First-principles data

compound	space group	method	result
SrPdFeBi2	F222	GGA-PBEsol	cell volume 497.5 Å³; number of formula units Z 4
CsCuO	Pnma	r2SCAN+U	cell volume 303.5 Å³; number of formula units Z 4
Ga$_6$N$_5$P	#156	PET-MAD-S 1.6 (machine-learned potential)	cell volume 151.0 Å³; number of atoms in the cell 12
GaInAlBAs$_4$	#6	HSEsol	cell volume 168.4 Å³; number of atoms in the cell 8
Cu2CdSiS4	Pmn21	r²SCAN	cell volume 305.4 Å³; number of atoms in the cell 16
cubic lead hafnium oxide	-	r²SCAN	cell volume (5 atoms) 70.55 Å³; volume per atom 14.11 Å³
AuBaP	#109	r²SCAN	cell volume (12 atoms) 307.1 Å³
Pr2B4O8ICl	P1	r2SCAN+rVV10	cell volume (32 atoms) 457.0 Å³; volume per atom 14.28 Å³
Sc5CuSe8	F-43m	GGA-PBEsol	cell volume 1322 Å³; number of atoms in the cell 56
Ta2NbS6	C2/m	r²SCAN	cell volume (18 atoms) 378.4 Å³
potassium aluminium tetrafluoride	#127	r²SCAN	cell volume (Z = 2) 155.6 Å³
AgLiF$_2$	#194	PET-MAD-S 1.6 (machine-learned potential)	cell volume 87.63 Å³; number of atoms in the cell 8
C$_{22}$H$_{12}$S$_2$	#4	r2SCAN+D3(BJ)	cell volume (72 atoms) 741.3 Å³
bismuth disulfide	#12	rev-vdW-DF2	cell volume 576.0 Å³; number of atoms in the cell 24
Ac5Si4	Pnma	r²SCAN	cell volume (Z = 4) 1148 Å³
CsNaPb2Br6	P4/mmm	GGA-PBEsol	cell volume 401.9 Å³; number of formula units Z 1; volume per atom 40.19 Å³